According to HSE06 + SOC, n-type carriers in GaNaGe2O6 pyroxene has an absolute Seebeck coefficient S(T = 300 K) at doping level N = 1e+18 cm⁻³ of -356 μV K⁻¹, an absolute Seebeck coefficient S(T = 300 K) at doping level N = 1e+19 cm⁻³ of -170 μV K⁻¹ and an absolute Seebeck coefficient S(T = 300 K) at doping level N = 1e+20 cm⁻³ of -48 μV K⁻¹.
According to DFT (r2SCAN), Ag3CuSr6 (P2_1/m) has an EFG Vzz (Cu) of -2.19 ×10²¹ V/m², a η of the EFG at Cu of 0.65, a size of the Cu NMR quadrupolar coupling CQ of 11.6 MHz and a max. NQR freq. (Cu) of 6.22 MHz.
According to SevenNet-0 (machine-learned potential), CdCu2SiS4 (Pmn2_1) (-1.5% uniaxial strain along [010]) has a strain energy per atom of 0.809 meV/atom and a uniaxial normal stress (compression negative) of -0.885 GPa.
At the DFT (r2SCAN) level, NbTiHf2N (P4/mmm) shows an average volume of hafnium atoms by Bader partitioning of 16.5 Å^3, an average volume of titanium atoms by Bader partitioning of 12.4 Å^3, an average volume of niobium atoms by Bader partitioning of 25.6 Å^3 and an average volume of nitrogen atoms by Bader partitioning of 11.5 Å^3.
According to DFT (r2SCAN), the (015) surface of Cu4Sc3Ge4 (Immm) has a work function of 4.39 eV.
At the DFT (r2SCAN) level, Zn3AuNi2Hf3 (P-62m) shows an EFG Vzz (Ni) of 6.78 ×10²¹ V/m² and a η of the EFG at Ni of 0.00.
At the DFT (r2SCAN) level, Tm5DyN6 (C2/m) shows a shortest Tm–N distance of 2.38 Å and a shortest Dy–N distance of 2.42 Å.
At the hybrid DFT (HSE06) level, Fe3Ge (Fm-3m) (+3% biaxial strain in the (110) plane) (remark: doubtful: the cells may be in different spin or electronic states, so their differences needn't come from the stated change) shows a lowest Γ-point phonon frequency excluding acoustic modes (imaginary reported as negative) of 152.5 cm⁻¹.
According to r2SCAN+rVV10, amorphous Ga43Sn26In25W6 oxide (remark: a learned potential made the glass; this method failed its lab check; its conductivities tend to be low) has a vibrational thermal conductivity at 600 K in the Allen–Feldman model of 0.883 W/mK.
At the DFT (r2SCAN) level, an excess electron self-trapped as a small polaron in half-Heusler CoTiSb (remark: no self-trapped carrier was found) shows a trapping energy E_trap of 0.00 eV.
At the r2SCAN+rVV10 level, BiLa4Sb2As (P2/m) shows a L* (CIELAB colour) of 66, a redness (a*) of 0.00, a CIE b* of -4 and a chroma C* of 4.
According to DFT (r2SCAN), Y13Gd3O24 (C2) has a conduction-band effective mass of 0.63 m_0.
At the r2SCAN+U+rVV10 level, Mn3F8·12H2O (P-1) shows a shear modulus of 10.8 GPa, an E-modulus of 28.9 GPa, a ν of 0.34, a mass per unit volume of 2.16 g/cm^3, a modulus of hydrostatic compression of 27.3 GPa and a universal anisotropy index (5G_V/GR + KV/KR − 6) of 1.1.
At the hybrid DFT (HSE06) level, the (100) surface of CrSrF6 (C2/m) (F-terminated, with 2 F beneath, from the bulk band edges) shows a surface ionization energy of 9.51 eV.
At the hybrid DFT (HSE06) level, the (100) surface of Ba2YNbO6 (Fm-3m) (ending in YNbO4 over O, from the bulk band edges) shows a surface ionization energy of 6.10 eV.
According to r2SCAN+rVV10 with HSE06 band edges, the monoclinic As2Se3 (010)/cubic BeS (110) interface has a ΔEv (As2Se3 relative to BeS) of 1.45 eV and a ΔEc (As2Se3 relative to BeS) of -0.66 eV.
At the HSE06+BSE level, CsCaSCl (R3m) shows an electron–hole binding energy of the lowest direct excitonic state of 0.768 eV, an optical gap (lowest bright exciton) of 3.544 eV and a real part of the complex refractive index at 589 nm with excitonic effects of 2.040.
At the DFT (r2SCAN) level, the (100) surface of VBiO3 (Pnma) (11.2 Å film) shows a largest on-site spin moment of 1.654 Bohr magnetons.
At the DFT (r2SCAN) level, AuNiTi4 (P4/mmm) shows a formation energy per atom of -0.33 eV/atom.
At the DFT (r2SCAN) level, Sr6BiAlB6O18 (R-3) shows an αh of 8.28 and a mean energy of the longitudinal polar phonons of 56 meV.
At the r2SCAN+U level, InCuTlF6 (Imma) shows an energy above hull (E_hull) of 29 meV/atom, a mass per unit volume of 5.34 g/cm^3 and a DFT+SOC formation energy of -2.288 eV/atom.
According to HSE06 + SOC, n-type carriers in A15 Ta3Sb has an absolute Seebeck coefficient S(T = 600 K) at doping level N = 1e+18 cm⁻³ of 5 μV K⁻¹, an absolute Seebeck coefficient S(T = 600 K) at doping level N = 1e+19 cm⁻³ of 5 μV K⁻¹, an absolute Seebeck coefficient S(T = 600 K) at doping level N = 1e+20 cm⁻³ of 0 μV K⁻¹ and an absolute Seebeck coefficient S(T = 600 K) at doping level N = 1e+21 cm⁻³ of -34 μV K⁻¹.
At the DFT (r2SCAN) level, Sc4RhAl12 (Im-3m) shows a volume-normalized absorption cross section of a small nanosphere in water (400–700 nm) of 13 μm²/μm³ and a volume-normalized absorption cross section of a small nanosphere in water (700–1350 nm) of 4.6 μm²/μm³.
At the r2SCAN with HSE06 band edges level, an O monovacancy in SnZn2O4 (Cmmm) (site 4j at 0 0.28 0.5, in the growth that favours it most) (remark: further charges may be stable) shows a midgap formation energy of -0.23 eV.